First-principles data

## wurtz-stannite Ag2CdGeS4, at 300 K
r²SCAN results
cubic-to-harmonic force ratio in percent at classical thermal displacements: 23
percentage share of four-phonon interactions in the scattering of heat-conducting phonons: 28
coherence contribution to lattice thermal conductivity in percent: 17

## CuPt6Sc in P4/mmm, No. 123
r²SCAN results
optical absorption per unit volume of a small spherical particle in water between 400 and 700 nm: 12 μm²/μm³
optical absorption per unit volume of a small spherical particle in water between 700 and 1350 nm: 4.2 μm²/μm³

## Al2Au8V in Cm, No. 8
r²SCAN results
resistivity–mean free path product along the worst axis: 36.0 ×10⁻¹⁶ Ω m²

## CaY5 in P-62m, No. 189
r²SCAN results
NN Y–Y separation: 3.63 Å
first-neighbor distance r(Ca–Y): 3.64 Å